formula  symmetry  method  result
MgBePbSiAs4  C2  GGA-PBEsol  conventional cell volume 1118 Å³; number of formula units Z 6; volume per atom 23.30 Å³
InAlO3  R32, No. 155  LDA  conventional cell volume (hexagonal axes, 30 atoms) 308.9 Å³
CuAlCl2Br2  Cm, No. 8  PET-MAD-S 1.6+D3(BJ) (machine-learned potential)  conventional cell volume (Z = 2) 274.6 Å³
CaMg2Au4Al  R-3m, No. 166  r²SCAN  conventional cell volume (hexagonal axes) 460.8 Å³; number of formula units Z 3
Cs2SrCaAs2  P-4m2  r2SCAN+rVV10  conventional cell volume (6 atoms) 230.4 Å³
Re2S3Se  P3m1, No. 156  PBE+D3(BJ)  conventional cell volume 103.7 Å³; number of formula units Z 1; volume per atom 17.29 Å³
alpha-Ta  -  GGA-PBE  conventional cell volume (2 atoms) 36.51 Å³; volume per atom 18.26 Å³
Ti2V2C3  C2/m  GFN1-xTB (tight binding)  conventional cell volume (Z = 2) 140.2 Å³